Calculated properties

ScGe₂SbTe₅ (P3m1) | rev-vdW-DF2 | cell volume: 262.3 Å³ | number of atoms in the cell: 9
α-Si₃N₄ | PET-OMAD-S (machine-learned potential) | cell volume (Z = 4): 295.1 Å³ | volume per atom: 10.54 Å³
Ba2RuAgC (P4/mmm) | DFT (LDA) | cell volume: 123.8 Å³ | number of atoms in the cell: 5 | volume per atom: 24.76 Å³
EuH2 (P42/mnm) | MACE-MPA-0 (machine-learned potential) | cell volume (6 atoms): 104.0 Å³